Simulation summary

Compound; Space group; Method; Result
Cd2OTe; I-42d, tetragonal; r2SCAN+D3(BJ); "unit cell volume 375.0 Å³; number of atoms in the cell 16"
wurtzite ZnS; P63mc, hexagonal; LDA; "cell volume V (4 atoms) 74.33 Å³; volume per atom 18.58 Å³"
RbMoO4H; P1, triclinic; r2SCAN; volume of the unit cell (Z = 1) 104.2 Å³
Al3P2As; Immm; GFN1-xTB (tight binding); volume of the conventional unit cell (Z = 2) 203.1 Å³
GaAg2CaGe; I4mm, tetragonal; MACE-MPA-0 (machine-learned potential); conventional cell volume (10 atoms) 211.5 Å³
Ca2La; Cmcm; r2SCAN; "volume of the unit cell (Z = 4) 495.4 Å³; volume per atom 41.28 Å³"
Ru2VO7; P21/c; r2SCAN+rVV10; "cell volume (Z = 4) 414.0 Å³; volume per atom 10.35 Å³"
AlGa3As3Sb; R3m, rhombohedral; HSE06; unit cell volume (hexagonal axes, 24 atoms) 586.0 Å³
SnInCu2Ni2; I4mm, tetragonal; HSE06; "unit cell volume 177.1 Å³; number of formula units Z 2"
As3Sb; Pm; PBEsol; "unit cell volume 93.19 Å³; number of atoms in the cell 4; volume per atom 23.30 Å³"
InLi5O4; C2/m, monoclinic; r2SCAN; unit cell volume (20 atoms) 211.9 Å³
MnSbO4; I41md; PBE; "cell volume 275.0 Å³; number of formula units Z 4; volume per atom 11.46 Å³"